Computed values

Compound & Space group & System & Theory & Remark & Result \\
\hline
Fr₃LuP₂O₈ & #164 & native O interstitial (Oᵢ) & HSE06 hybrid DFT & - & charge-state transition level (1+/0) referenced to the VBM 1.10 eV; charge-state transition level (1+/0) under the CBM 4.98 eV; charge-state transition level (0/1-) referenced to the VBM 3.46 eV; charge-state transition level (0/1-) under the CBM 2.62 eV; charge-state transition level (1-/2-) referenced to the VBM 4.55 eV; charge-state transition level (1-/2-) under the CBM 1.53 eV \\
4H-SiC & #186 & substitutional vanadium impurity at the Si site next to a substitutional Cl impurity at the C site & HSE06 hybrid DFT & Cl_C–V_Si(+4) may not be converged; at or just beyond a band edge in HSE06 & charge-state transition level (4+/3+) referenced to the VBM 0.00 eV; charge-state transition level (4+/3+) under the CBM 3.14 eV \\
AgAlO2 & Pna21 & Cl on O's site, site 4a at 0.12 0.17 0.44 & r2SCAN with HSE06 band edges & - & charge-state transition level (1+/0) referenced to the VBM 2.32 eV; charge-state transition level (1+/0) under the CBM 0.07 eV \\
NbAlSr₄O₈ & #14 & vacancy on the Nb sublattice (VNb) & r2SCAN with HSE06 band edges & further charges may be stable & charge-state transition level (3+/2+) referenced to the VBM 0.44 eV; charge-state transition level (3+/2+) under the CBM 4.16 eV; charge-state transition level (2+/1+) referenced to the VBM 0.83 eV; charge-state transition level (2+/1+) under the CBM 3.77 eV; charge-state transition level (1+/0) referenced to the VBM 1.01 eV; charge-state transition level (1+/0) under the CBM 3.59 eV \\
cubic Y2O3 & Ia-3 & N on O's site next to N on O's site & r2SCAN meta-GGA & - & charge-state transition level (3+/2+) referenced to the VBM 0.81 eV; charge-state transition level (2+/1+) referenced to the VBM 2.25 eV; charge-state transition level (1+/2-) referenced to the VBM 2.43 eV \\
CaSnF6 & R-3 & Sn on Ca's site & HSE06 hybrid DFT & further charges may be stable & charge-state transition level (2+/0) referenced to the VBM 4.38 eV; charge-state transition level (2+/0) under the CBM 3.77 eV \\
CaB4S7 & Pmn21 & S vacancy, site 4b at 0.12 0.33 0.47 & DD-RSH-CAM & further charges may be stable & charge-state transition level (2+/0) referenced to the VBM 2.39 eV; charge-state transition level (2+/0) under the CBM 1.79 eV; charge-state transition level (0/1-) referenced to the VBM 2.51 eV; charge-state transition level (0/1-) under the CBM 1.67 eV; charge-state transition level (1-/2-) referenced to the VBM 2.84 eV; charge-state transition level (1-/2-) under the CBM 1.34 eV \\
GeSb₄S₇ & #11 & vacancy on the S sublattice (VS), atomic position 2e: 0.54, 0.25, 0.32 & r2SCAN+rVV10 with HSE06 band edges & further charges may be stable & charge-state transition level (2+/0) referenced to the VBM 0.93 eV; charge-state transition level (2+/0) under the CBM 0.70 eV; charge-state transition level (0/2-) referenced to the VBM 0.96 eV; charge-state transition level (0/2-) under the CBM 0.67 eV \\
Mo₃MgS₄ & #2 & H interstitial (Hᵢ) & r2SCAN with HSE06 band edges & - & charge-state transition level (1+/1-) referenced to the VBM 1.56 eV; charge-state transition level (1+/1-) under the CBM 0.33 eV \\
BiIr₂Ti₂As & #6 & H interstitial (Hᵢ) & r2SCAN with HSE06 band edges & - & charge-state transition level (1+/1-) referenced to the VBM 1.01 eV; charge-state transition level (1+/1-) under the CBM 0.23 eV \\
rutile TiO₂ & - & H interstitial next to a vacancy on the O sublattice (Hᵢ–V_O) & HSE06 hybrid DFT & sensitive to the host's soft mode; the atom fills the vacancy & charge-state transition level (1+/0) referenced to the VBM 3.18 eV; charge-state transition level (1+/0) under the CBM 0.20 eV \\
CdCsBr₃ & #194 & native Br interstitial (Brᵢ) & DD-RSH-CAM & - & charge-state transition level (1+/0) referenced to the VBM 2.25 eV; charge-state transition level (1+/0) under the CBM 3.48 eV; charge-state transition level (0/1-) referenced to the VBM 2.51 eV; charge-state transition level (0/1-) under the CBM 3.22 eV \\
ordered MgSiAs₁.₅P₀.₅ & #5 & vacancy on the As sublattice (VAs), Wyck. 2a, frac. coords. 0 0.7 0 & HSE06 hybrid DFT & - & charge-state transition level (3+/2+) referenced to the VBM 0.22 eV; charge-state transition level (3+/2+) under the CBM 1.61 eV; charge-state transition level (2+/1+) referenced to the VBM 0.27 eV; charge-state transition level (2+/1+) under the CBM 1.57 eV; charge-state transition level (1+/0) referenced to the VBM 0.73 eV; charge-state transition level (1+/0) under the CBM 1.11 eV \\
hexagonal GaN & - & substitutional Hf impurity at the Ga site (HfGa) & DD-RSH-CAM & further charges may be stable & charge-state transition level (1+/0) referenced to the VBM 3.60 eV; charge-state transition level (1+/0) under the CBM 0.03 eV \\
ordered CdSiAs₀.₅P₁.₅ & #5 & vacancy on the Si sublattice (VSi) & r2SCAN with HSE06 band edges & further charges may be stable & charge-state transition level (2+/1+) referenced to the VBM 0.51 eV; charge-state transition level (2+/1+) under the CBM 1.40 eV; charge-state transition level (1+/0) referenced to the VBM 0.65 eV; charge-state transition level (1+/0) under the CBM 1.26 eV; charge-state transition level (0/2-) referenced to the VBM 1.50 eV; charge-state transition level (0/2-) under the CBM 0.41 eV \\
CaZnOS & P63mc & Ca vacancy & r2SCAN with HSE06 band edges & - & charge-state transition level (4+/1-) referenced to the VBM 1.01 eV; charge-state transition level (4+/1-) under the CBM 3.03 eV; charge-state transition level (1-/2-) referenced to the VBM 1.31 eV; charge-state transition level (1-/2-) under the CBM 2.73 eV \\